crystal, symmetry, system, method, result
MgSc4Y, P4/mmm, -, DFT (r2SCAN), states at the Fermi level 0.91 per eV per atom
Rh2YGe2, I4/mmm, -, DFT (r2SCAN), resistivity rise at 300 K 0.36 % per K; resistivity at 77 K 4.2 μΩ cm; resistivity of 8nm wire along best of three axes at 300 K 26 μΩ cm; current weighted mean free path at 300 K 7.0 nm; Drude lifetime at 300 K 11 fs; electronic thermal conductivity by Wiedemann Franz at 300 K 28 W/(m K)
C7H5N3O, P21/c, -, r2SCAN+rVV10, mean Bader basin volume (C) 9.5 Å³; mean Bader basin volume (H) 5.4 Å³; mean Bader basin volume (O) 15.5 Å³; mean Bader basin volume (N) 16.7 Å³
SnF4, I41/a, at 300 K, DFT (r2SCAN), lattice thermal conductivity 4.2 W/(m K); isotopically pure lattice thermal conductivity 4.3 W/(m K); lattice thermal conductivity in 100 nm grains 3.2 W/(m K); lattice thermal diffusivity 1.5 mm²/s; isochoric heat capacity 2.85 MJ/(m³ K); heat capacity weighted anharmonic linewidth percent of frequency 3.2
PaNiBiO6, P312, -, r2SCAN+U, energy above hull 61 meV/atom; density 8.45 g/cm³; formation energy with spin-orbit coupling -2.139 eV/atom
Pt3ZnO8, R-3m, -, r2SCAN+rVV10, net magnetic moment 0.17 μB/atom
FeNF2, C2/m, -, r2SCAN+U+rVV10 shifted to the HSE06 gap, refractive index at 589 nm (at 12° from a) 1.40; refractive index at 589 nm (along b) 1.43; refractive index at 589 nm (at 14° from c) 1.52
GaNiPdHf, F-43m, -, vdW-DF2, formation energy -0.49 eV/atom
Ga2CdSe4, I4/m, -, r2SCAN+rVV10, formation energy -0.65 eV/atom
PrNiGe3, Cmmm, -, DFT (r2SCAN), phonon-limited resistivity at 300 K 32.0 μΩ cm
Al4FeCr, P4/mmm, -, r2SCAN + SOC, magnetic anisotropy constant 0.19 MJ/m³; magnetic anisotropy energy 0.047 meV per magnetic atom
Sc2Se2S, C2/m, Se-site Br, r2SCAN with HSE06 band edges, transition level above valence band (+1/0) 1.52 eV; transition level below conduction band (+1/0) 0.01 eV